{"formula": "YS2", "sg": "P21/c, monoclinic", "xc": "r2SCAN meta-GGA", "energy separation between the two highest valence bands [eV]": 0.00}
{"formula": "PbBiO(AsO4)", "sg": "C2/m, monoclinic", "case": "(001) face, outermost layer O, subsurface As", "xc": "r2SCAN meta-GGA", "surface formation energy [J m⁻²]": 0.59}
{"formula": "K2PuF6", "sg": "Immm, orthorhombic", "xc": "r²SCAN+U", "volume magnetization μ_0M [T]": 0.31}
{"formula": "NaPt3O6", "sg": "Cmmm", "xc": "r2SCAN meta-GGA", "density of states at the Fermi level with spin-orbit coupling [per eV per atom]": 0.21, "atomization energy per atom with SOC [eV atom⁻¹]": 4.24}
{"formula": "LaFe2Ge2", "sg": "I4/mmm, tetragonal", "xc": "r2SCAN meta-GGA", "ε_2^inter(0.5 eV)": 26, "ε_2^inter(0.75 eV)": 27, "ε_2^inter(1 eV)": 29, "ε_2^inter(1.25 eV)": 27, "ε_2^inter(1.5 eV)": 21, "ε_2^inter(2 eV)": 15}
{"formula": "Ba3Fe3CrW3O18", "sg": "P3, trigonal", "xc": "r²SCAN+U", "remark": "the magnetic order is undecided", "maximum local magnetic moment [μB]": 3.81, "volume magnetization μ_0M [T]": 0.00, "energy of the lowest non-ferromagnetic order relative to the ferromagnetic state [meV per magnetic atom]": -148}
{"formula": "Ba2Sn", "sg": "Pnma, orthorhombic", "case": "N_{Sn}, at the allowed chemical potentials that minimize its formation energy", "xc": "r²SCAN with HSE06 band edges", "formation energy E_f of the defect with charge +1 for a Fermi level at the top of the valence band [eV]": 0.88, "formation energy E_f of the defect with charge 0 for a Fermi level at the top of the valence band [eV]": 1.11, "formation energy E_f of the defect with charge -1 for a Fermi level at the top of the valence band [eV]": 1.79}
{"formula": "V5RuGe2", "sg": "P-4m2, tetragonal", "case": "ε_[100] = -2.4%, uniaxial", "xc": "DFT (PBEsol)", "mean density of states in a window of roughly ±0.2 eV centred on E_F [states/eV per atom]": 0.549, "total energy per atom referenced to zero strain [meV per atom]": 8.240, "σ (uniaxial, tension positive) [GPa]": -8.614}
{"formula": "Ba6Ge2NF", "sg": "P21/c, monoclinic", "xc": "r²SCAN+rVV10", "Ba 5p orbital occupancy per atom": 6.0, "DOS-weighted average of E − E_VBM over occupied Ba 5p states [eV]": -13.76, "Ge 4s orbital occupancy per atom": 1.7, "DOS-weighted average of E − E_VBM over occupied Ge 4s states [eV]": -6.91, "Ge 4p orbital occupancy per atom": 4.2, "DOS-weighted average of E − E_VBM over occupied Ge 4p states [eV]": -0.73}
{"formula": "CaH4P2O8", "sg": "P-1, triclinic", "case": "holes in the valence band", "xc": "HSE06 + spin-orbit coupling", "remark": "The holes are so heavy that they may hop rather than move in bands, which the calculation assumes", "Seebeck coefficient at 600 K and a carrier concentration of 1e+18 cm⁻³ [μV K⁻¹]": 810, "Seebeck coefficient at 600 K and a carrier concentration of 1e+19 cm⁻³ [μV K⁻¹]": 611, "Seebeck coefficient at 600 K and a carrier concentration of 1e+20 cm⁻³ [μV K⁻¹]": 413, "Seebeck coefficient at 600 K and a carrier concentration of 1e+21 cm⁻³ [μV K⁻¹]": 216}
{"formula": "Zr2InSb2", "sg": "P4/mbm, tetragonal", "xc": "r2SCAN meta-GGA", "remark": "elastically unstable", "mass per unit volume [g/cm3]": 7.49}
{"formula": "Ca4PdO6", "sg": "R-3c", "case": "Pd 3d5/2 core level", "xc": "HSE06 hybrid DFT", "VBM-referenced binding energy (BE) [eV]": 335.75}